First-principles data

At the r2SCAN+U level, Cs3F9Fe2 (P63/mmc, No. 194) (T/K = 300) shows a phonon thermal conductivity (κph) of 0.89 W/(m K), an isotopically pure lattice thermal conductivity of 0.89 W/(m K), a lattice thermal conductivity at a grain size of 100 nm of 0.80 W/(m K), a lattice contribution to the thermal diffusivity of 0.45 mm²/s, a constant-volume volumetric heat capacity ρc_v of 1.99 MJ/(m³ K) and a heat-capacity-weighted anharmonic phonon linewidth as a percentage of frequency of 6.0.

According to r2SCAN+rVV10, Bi2Cs2PuS6 (C2/m, No. 12) has a total magnetic moment per atom of 0.00 μ_B/atom.

At the r2SCAN+U level, CrMn2O6Ta (R3, No. 146) shows an rms thermal displacement of Mn atoms parallel to c at 298 K of 0.095 Å, a Mn RMS displacement ⊥ c at 298 K of 0.075 Å, an rms thermal displacement of Cr atoms parallel to c at 298 K of 0.057 Å, a Cr RMS displacement ⊥ c at 298 K of 0.054 Å, an rms thermal displacement of Ta atoms parallel to c at 298 K of 0.056 Å and a Ta RMS displacement ⊥ c at 298 K of 0.055 Å.

According to r²SCAN, CuPd6Y (P4/mmm, No. 123) has a mean Bader charge on yttrium atoms of 1.74 e, a mean Bader charge on palladium atoms of -0.34 e and a mean Bader charge on copper atoms of 0.31 e.

According to r2SCAN+rVV10, the Bi(0001) (R-3m)/MoO3(100) (Pnma) interface (remark: this method failed a lab check: work of separation) has a work of separation (WoS) of 0.500 J m-2.

At the optPBE-vdW level, CaMg2N2O8 (P-3) shows an electron effective mass of 0.55 m0.

At the r²SCAN level, BMgSc (P-3m1, No. 164) shows a Vzz at the Sc nucleus of 1.15 ×10²¹ V/m², a (Vxx − Vyy)/Vzz at the Sc site of 0.00, an abs(CQ) for Sc of 6.10 MHz, a highest pure quadrupole resonance frequency of scandium of 1.31 MHz, a Vzz at the Mg nucleus of -0.74 ×10²¹ V/m² and a (Vxx − Vyy)/Vzz at the Mg site of 0.00.

At the HSE level, MoPd3Rh5 (Imm2) shows a mean density of states in a window of roughly ±0.4 eV centred on EF of 0.700 states/eV per atom.

According to r2SCAN+rVV10, a disordered solid solution of Bi4Ge0.2Sn0.8Te7 (P-3m1, No. 164) has a V/N of 34.3 Å³ per atom.

According to r²SCAN, Co4Pt (I4/m) has a modulus of elasticity in shear of 85 GPa and a Young's modulus E of 223 GPa.

According to r2SCAN+rVV10 with HSE06 band edges, a Se vacancy in In2S2Se2Zn (P1, No. 1) (Wyck. 1a, frac. coords. 0.92 0.86 0.27, most defect-favoring growth limit) has a formation energy (EF = Eg/2) of 1.52 eV.

According to optB88-vdW, ClHNa2O (P4mm, No. 99) has a min. optical phonon freq. at Γ (imag. as negative) of 86.25 cm-1.

At the r²SCAN level, CaCu5 (F-43m, No. 216) (at the lattice parameters of LaCu5) (remark: doubtful: two programs disagree under PBEsol) shows a ρ × λ (directional average) of 12.24 10⁻¹⁶ Ω m².

At the GAM level, Hg2Mg2STe3 (Pmmm, No. 47) shows a V/N of 28.3 Å³ per atom.

At the r²SCAN level, Nb5Zr (Cmmm, No. 65) shows a stiffness matrix element C11 of 187 GPa, a stiffness matrix element C12 of 120 GPa, a stiffness matrix element C13 of 155 GPa, a stiffness matrix element C22 of 219 GPa, a stiffness matrix element C23 of 118 GPa and a stiffness matrix element C33 of 187 GPa.

At the HSE06 + spin-orbit coupling level, hole carriers in CTlZr2 MAX phase shows a maximum power factor per unit relaxation time (PF/τ) at 600 K of 3.2 ×10¹⁰ W/(m K² s) and a maximum power factor per unit relaxation time (PF/τ) at 900 K of 5.6 ×10¹⁰ W/(m K² s).